Computed values

* a-Zr$_{0.72}$Hf$_{0.28}$O$_x$N$_y$ (N/(N+O) = 0.16): r²SCAN+rVV10 (remark: a learned potential made the glass) material density 6.637 g/cm3, Young's modulus (Y) 145.894 GPa, mean cation coordination number 6.278, average bond length 2.133 Å, energy of formation -3.324 eV/atom
* AgAsBa (#194): r2SCAN D$_{calc}$ 6.37 g/cm3, energy above the lowest-energy combination of other phases -79 meV/atom, cohesive energy per atom 3.53 eV/atom
* As$_2$Ca$_4$S (#122): r2SCAN D$_{calc}$ 3.30 g/cm3, energy above the lowest-energy combination of other phases 17 meV/atom, cohesive energy per atom 4.10 eV/atom
* Ni3IrO4 (Pm-3m): r2SCAN D$_{calc}$ 9.20 g/cm3, energy above the lowest-energy combination of other phases 438 meV/atom, cohesive energy per atom 4.67 eV/atom, total density of states (TDOS) at E$_F$ 0.37 per eV per atom
* Al$_4$As$_8$Ga$_3$In (#160): PBEsol D$_{calc}$ 4.573 g/cm3, mean distance to the closest neighbouring atom 2.461 Å, unit cell dimension a 4.045 Å, cell parameter along the c axis 79.31 Å, ⟨d$_{NN}$⟩ (As site, 4-fold coordination) 2.478 Å
* AgGa$_7$Sr$_2$ (#115): r2SCAN D$_{calc}$ 6.09 g/cm3
* CaHg$_3$ (#194): r2SCAN D$_{calc}$ 10.85 g/cm3, energy above the lowest-energy combination of other phases -26 meV/atom, cohesive energy per atom 1.30 eV/atom, total density of states (TDOS) at E$_F$ 0.41 per eV per atom
* GaHf$_3$N (#63): r2SCAN D$_{calc}$ 12.60 g/cm3, energy above the lowest-energy combination of other phases -46 meV/atom, cohesive energy per atom 6.47 eV/atom, total density of states (TDOS) at E$_F$ 0.47 per eV per atom
* SmRu2Si2 (I4/mmm): r2SCAN D$_{calc}$ 8.01 g/cm3, energy above the lowest-energy combination of other phases -174 meV/atom, total density of states (TDOS) at E$_F$ 0.42 per eV per atom
* a-Si$_{0.61}$Al$_{0.3}$Zr$_{0.09}$O$_x$N$_y$ (N/(N+O) = 0.51): r²SCAN+rVV10 (remark: a learned potential made the glass) material density 3.216 g/cm3, Young's modulus (Y) 173.515 GPa, mean cation coordination number 4.275, average bond length 1.798 Å, energy of formation -2.069 eV/atom
* Sb$_4$VW (#8): r2SCAN D$_{calc}$ 9.416 g/cm3, mean distance to the closest neighbouring atom 2.777 Å, unit cell dimension a 10.05 Å, lattice constant b 3.644 Å, cell parameter along the c axis 8.084 Å, conventional unit cell angle β 120.7 deg
* Cl$_4$HgLi$_2$ (#121): r²SCAN+rVV10 D$_{calc}$ 3.57 g/cm3, energy above the lowest-energy combination of other phases 55 meV/atom, cohesive energy per atom 2.84 eV/atom
* Hf$_2$N$_4$Ti (#227): r2SCAN D$_{calc}$ 8.76 g/cm3, energy above the lowest-energy combination of other phases 107 meV/atom, cohesive energy per atom 6.93 eV/atom
* CoLa$_2$NiO$_6$ (#148): r2SCAN D$_{calc}$ 7.19 g/cm3, energy above the lowest-energy combination of other phases -5 meV/atom, cohesive energy per atom 5.96 eV/atom
* Na9PTe3 (Pm-3m): PBEsol D$_{calc}$ 2.796 g/cm3, mean distance to the closest neighbouring atom 2.945 Å, unit cell dimension a 7.170 Å, ⟨d$_{NN}$⟩ (P site, 8-fold coordination) 2.802 Å
* a-Sb$_{17}$Se$_{32}$Te$_{51}$: r²SCAN+rVV10 (remark: a learned potential made the glass) material density 5.477 g/cm3, Young's modulus (Y) 19.634 GPa, mean coordination number ⟨r⟩ 2.437, average bond length 2.742 Å, energy of formation 0.006 eV/atom
* Ca$_2$CdO$_{12}$Ti$_2$ZnZr$_2$ (#77): MS2 D$_{calc}$ 5.21 g/cm3
* AlIrMoRh (#47): r2SCAN D$_{calc}$ 12.03 g/cm3, mean distance to the closest neighbouring atom 2.649 Å, unit cell dimension a 3.673 Å, lattice constant b 3.819 Å, cell parameter along the c axis 4.114 Å, ⟨d$_{NN}$⟩ (Al site, 12-fold coordination) 2.738 Å
* AcCsO$_2$ (#129): r²SCAN+rVV10 D$_{calc}$ 6.29 g/cm3, energy above the lowest-energy combination of other phases 146 meV/atom, cohesive energy per atom 5.24 eV/atom
* a-In$_{0.66}$Ga$_{0.23}$Sn$_{0.11}$O$_{1.555}$: r²SCAN+rVV10 (remark: a learned potential made the glass) material density 6.570 g/cm3, Young's modulus (Y) 114.557 GPa, mean cation coordination number 5.428, average bond length 2.097 Å, energy of formation -1.835 eV/atom
* Ba6Mg11F34 (P-1): r2SCAN D$_{calc}$ 4.30 g/cm3, energy above the lowest-energy combination of other phases 2 meV/atom, cohesive energy per atom 5.16 eV/atom
* CuInMg$_2$Se$_4$ (#8): r²SCAN+rVV10 D$_{calc}$ 4.48 g/cm3, energy above the lowest-energy combination of other phases 45 meV/atom, cohesive energy per atom 3.61 eV/atom
* amorphous Si45As6Se49: r²SCAN+rVV10 (remark: a learned potential made the glass) material density 3.32 g/cm3
* BiSc$_4$Te$_3$ (#160): r²SCAN+rVV10 D$_{calc}$ 6.24 g/cm3, energy above the lowest-energy combination of other phases 17 meV/atom, cohesive energy per atom 4.59 eV/atom, total density of states (TDOS) at E$_F$ 0.52 per eV per atom